Simulation summary

ZnCrF6 (R-3) | r²SCAN+U | shear modulus μ: 30.7 GPa | elastic modulus: 70.0 GPa | Poisson ratio (ν): 0.14 | crystallographic density D_x: 4.02 g/cc | bulk modulus: 28.0 GPa | A^U: 2.3
Nb12RhPt3 (Pmmm) | r2SCAN meta-GGA | shear modulus μ: 88.9 GPa | elastic modulus: 234 GPa | Poisson ratio (ν): 0.32 | crystallographic density D_x: 10.9 g/cc | bulk modulus: 215 GPa | A^U: 0.55
NaV2O5 (Pmn2_1) | r²SCAN+U | shear modulus μ: 37.4 GPa | elastic modulus: 92.1 GPa | Poisson ratio (ν): 0.23 | crystallographic density D_x: 3.48 g/cc | bulk modulus: 37.0 GPa | A^U: 2.8; vs experimental value: density = 3.47 g/cm³ (α', X-ray density from lattice constants)
WMoTeS3 (P3m1) | r²SCAN+rVV10 | shear modulus μ: 37.5 GPa | elastic modulus: 91.9 GPa | Poisson ratio (ν): 0.23 | crystallographic density D_x: 7.06 g/cc | bulk modulus: 41.0 GPa | A^U: 4.5
Pb3Ga3Ge2SbO14 (P321) | r2SCAN meta-GGA | shear modulus μ: 40.6 GPa | elastic modulus: 107 GPa | Poisson ratio (ν): 0.32 | crystallographic density D_x: 6.90 g/cc | bulk modulus: 97.5 GPa | A^U: 0.19
MoNiRu (Cmcm) | r2SCAN meta-GGA | shear modulus μ: 112 GPa | elastic modulus: 296 GPa | Poisson ratio (ν): 0.32 | crystallographic density D_x: 10.8 g/cc | bulk modulus: 280 GPa | A^U: 0.14
Y8Ge3Te4Se (R-3m) | r²SCAN+rVV10 | shear modulus μ: 45.4 GPa | elastic modulus: 112 GPa | Poisson ratio (ν): 0.23 | crystallographic density D_x: 5.82 g/cc | bulk modulus: 69.1 GPa | A^U: 0.76
Mg2In2Bi3 (P-1) | r²SCAN+rVV10 | shear modulus μ: 13.7 GPa | elastic modulus: 36.6 GPa | Poisson ratio (ν): 0.34 | crystallographic density D_x: 7.38 g/cc | bulk modulus: 35.2 GPa | A^U: 0.97
CaCo3O(PO4)3 (P21/m) | r²SCAN+U | shear modulus μ: 36 GPa | elastic modulus: 97 GPa
NbPd6Bi (P4/mmm) | r2SCAN meta-GGA | shear modulus μ: 45.5 GPa | elastic modulus: 125 GPa | Poisson ratio (ν): 0.37 | crystallographic density D_x: 11.9 g/cc | bulk modulus: 159 GPa | A^U: 0.64
TiTaCu2Si4 (P4mm) | r2SCAN meta-GGA | shear modulus μ: 113 GPa | elastic modulus: 275 GPa | Poisson ratio (ν): 0.22 | crystallographic density D_x: 7.08 g/cc | bulk modulus: 161 GPa | A^U: 0.31
Sr2HfO4 (Pbam) | r2SCAN meta-GGA | shear modulus μ: 63.0 GPa | elastic modulus: 161 GPa | Poisson ratio (ν): 0.28 | crystallographic density D_x: 6.68 g/cc | bulk modulus: 121 GPa | A^U: 0.46
Pd5SiSb (P4/mmm) | r2SCAN meta-GGA | shear modulus μ: 52.3 GPa | elastic modulus: 142 GPa | Poisson ratio (ν): 0.36 | crystallographic density D_x: 10.2 g/cc | bulk modulus: 167 GPa | A^U: 0.55
CaZr(BO3)2 (R-3) | r2SCAN meta-GGA | shear modulus μ: 58.7 GPa | elastic modulus: 152 GPa | Poisson ratio (ν): 0.29 | crystallographic density D_x: 3.64 g/cc | bulk modulus: 116 GPa | A^U: 1.2
ZnScInSe3 (Cmcm) | r²SCAN+rVV10 | shear modulus μ: 18.7 GPa | elastic modulus: 47.6 GPa | Poisson ratio (ν): 0.28 | crystallographic density D_x: 5.31 g/cc | bulk modulus: 33.7 GPa | A^U: 3.2
SrZn12 (Ima2) | r2SCAN meta-GGA | shear modulus μ: 43 GPa | elastic modulus: 107 GPa